## TlGeICl2 in Cm
r2SCAN+rVV10 results
distance to the convex hull: 48 meV/atom
E$_{coh}$: 2.94 eV per atom
D$_{calc}$: 4.75 g/cm^3
formation energy with SOC: -0.804 eV per atom

## orthorhombic SrSc$_2$Te$_4$ in Cmcm
r2SCAN+rVV10 results
distance to the convex hull: 33 meV/atom
E$_{coh}$: 4.50 eV per atom
D$_{calc}$: 5.32 g/cm^3
formation energy with SOC: -1.578 eV per atom

## monoclinic Sr$_2$SnGeSe$_4$ in P2/m
r2SCAN+rVV10 results
distance to the convex hull: 126 meV/atom
E$_{coh}$: 4.04 eV per atom
D$_{calc}$: 5.10 g/cm^3
formation energy with SOC: -1.254 eV per atom

## monoclinic Ag$_2$Pt(NH$_3$)$_4$(C$_2$O$_4$)$_2$ in P2$_1$/c
r2SCAN+rVV10 results
distance to the convex hull: 149 meV/atom
E$_{coh}$: 4.32 eV per atom
D$_{calc}$: 3.57 g/cm^3
formation energy with SOC: -0.661 eV per atom

## monoclinic NaW$_2$O$_2$F$_9$ in P2/c
r2SCAN+rVV10 results
distance to the convex hull: 0.0 meV/atom
E$_{coh}$: 5.12 eV per atom
D$_{calc}$: 4.80 g/cm^3
formation energy with SOC: -2.859 eV per atom

## C3H7CoNO7 in P212121
r2SCAN+U+rVV10 results
distance to the convex hull: 222 meV/atom
D$_{calc}$: 2.01 g/cm^3

## rhombohedral Na$_3$MnIn$_3$O$_8$ in R$\bar{3}$m
r2SCAN+U results
distance to the convex hull: 20 meV/atom
D$_{calc}$: 5.24 g/cm^3

## monoclinic C$_{19}$H$_{19}$NO in Cc
r2SCAN+rVV10 results
distance to the convex hull: 162 meV/atom
E$_{coh}$: 5.03 eV per atom
D$_{calc}$: 1.35 g/cm^3

## orthorhombic K$_2$CuCdF$_6$ in Cmmm
r2SCAN+U results
distance to the convex hull: 29 meV/atom
D$_{calc}$: 4.10 g/cm^3

## LiTl2BiBr6 in P21/c
r2SCAN+rVV10 results
distance to the convex hull: 21 meV/atom
E$_{coh}$: 2.84 eV per atom
D$_{calc}$: 5.91 g/cm^3
formation energy with SOC: -0.992 eV per atom

## Na2AgPS4 in Pmn21
r²SCAN results
distance to the convex hull: 36 meV/atom
E$_{coh}$: 3.28 eV per atom
D$_{calc}$: 2.93 g/cm^3

## monoclinic K$_3$NaMg$_2$Sn$_2$ in Pm
r²SCAN results
distance to the convex hull: 38 meV/atom
E$_{coh}$: 1.91 eV per atom
D$_{calc}$: 2.38 g/cm^3
formation energy with SOC: -0.220 eV per atom

## tetragonal Zr$_2$NiRuSb$_2$ in I$\bar{4}$2d
r²SCAN results
distance to the convex hull: 0.0 meV/atom
E$_{coh}$: 5.42 eV per atom
D$_{calc}$: 8.11 g/cm^3
formation energy with SOC: -0.845 eV per atom

## Rb4LaCe3Se8 in R-3m
r2SCAN+rVV10 results
distance to the convex hull: 0.0 meV/atom
E$_{coh}$: 4.67 eV per atom
D$_{calc}$: 4.81 g/cm^3

## monoclinic Ba$_2$PbUS$_6$ in C2/m
r2SCAN+rVV10 results
distance to the convex hull: 27 meV/atom
E$_{coh}$: 4.89 eV per atom
D$_{calc}$: 5.38 g/cm^3
formation energy with SOC: -1.679 eV per atom

## monoclinic Na$_2$Sc$_2$ThTe$_6$ in C2/m
r2SCAN+rVV10 results
distance to the convex hull: 24 meV/atom
E$_{coh}$: 4.30 eV per atom
D$_{calc}$: 5.32 g/cm^3
formation energy with SOC: -1.383 eV per atom

## CsPCl6 in R-3m
r2SCAN+rVV10 results
distance to the convex hull: 20 meV/atom
E$_{coh}$: 2.73 eV per atom
D$_{calc}$: 2.80 g/cm^3

## Tl2ScNpSe4 in P2/m
r2SCAN+rVV10 results
distance to the convex hull: 20 meV/atom
E$_{coh}$: 4.47 eV per atom
D$_{calc}$: 7.50 g/cm^3
formation energy with SOC: -1.314 eV per atom

## NaGeTaO5 in C2/c
r²SCAN results
distance to the convex hull: 0.0 meV/atom
E$_{coh}$: 5.89 eV per atom
D$_{calc}$: 5.77 g/cm^3
formation energy with SOC: -2.501 eV per atom

## Bi4V2O11 in P1
r2SCAN+rVV10 results
distance to the convex hull: 100 meV/atom
E$_{coh}$: 4.86 eV per atom
D$_{calc}$: 6.43 g/cm^3
formation energy with SOC: -1.726 eV per atom

## monoclinic Rb$_3$WI$_2$F$_6$ in C2/m
r2SCAN+U results
distance to the convex hull: 76 meV/atom
D$_{calc}$: 3.42 g/cm^3

## triclinic C$_{18}$H$_{10}$F$_{12}$I$_2$N$_2$ in P$\bar{1}$
r2SCAN+rVV10 results
distance to the convex hull: 317 meV/atom
E$_{coh}$: 4.79 eV per atom
D$_{calc}$: 2.40 g/cm^3
formation energy with SOC: -0.579 eV per atom

## orthorhombic Tl$_2$AgNbS$_4$ in Fddd
r2SCAN+rVV10 results
distance to the convex hull: 11 meV/atom
E$_{coh}$: 4.06 eV per atom
D$_{calc}$: 5.77 g/cm^3
formation energy with SOC: -0.653 eV per atom

## Fr2UBr6 in Fm-3m
r2SCAN+U results
distance to the convex hull: 0.0 meV/atom
D$_{calc}$: 5.31 g/cm^3